Simulation summary

CsLiH4N2 (Pm) by PBEsol => lowest ω_opt(Γ) (< 0 if imaginary) -438.9 cm^-1, average electronic part of the relative permittivity 2.957, mean long-wavelength refractive index 1.720
AuCu₂InSn₂ (#115) by r2SCAN => lowest ω_opt(Γ) (< 0 if imaginary) 52.18 cm^-1
CdHgSe₈Zn₆ (#111) by PET-OMat-S (machine-learned potential) => lowest ω_opt(Γ) (< 0 if imaginary) 36.42 cm^-1
wurtzite ZnS (P63mc), +3% biaxial strain in the (11-20) plane, other dimensions held by CHGNet 0.3.0 (machine-learned potential) => lowest ω_opt(Γ) (< 0 if imaginary) 87.21 cm^-1